Simulation summary

NaGaTe2 (I4/mcm) was studied in the RPA on the volume (on PBEsol's orbitals), where its volume by the RPA equals 28.11 Å³ per atom.
Within r2SCAN meta-GGA, LaPtCu (P63/mmc) (remark: metallic, and in good metals electrons carry most of the heat) is found to have a bulk over shear modulus of 5.42, a longitudinal sound speed of 3.42 km/s, a transverse sound speed of 1.31 km/s, a mean sound speed of 1.49 km/s, a Debye temperature of 159 K and a minimum lattice thermal conductivity of 0.43 W/(m K).
Within r2SCAN+rVV10, BiMgInCl6 (P-31c) is found to have an electron effective mass of 0.98 m_e.
Within r2SCAN+rVV10, Sr6AsN2I3 (C2/m) is found to have a field gradient Vzz (As) of 3.47 ×10²¹ V/m², a field gradient's asymmetry (As) of 0.06, a quadrupole coupling size (As) of 26.1 MHz, a highest NQR line (As) of 13.1 MHz, a field gradient Vzz (N) of 0.99 ×10²¹ V/m² and a field gradient's asymmetry (N) of 0.08.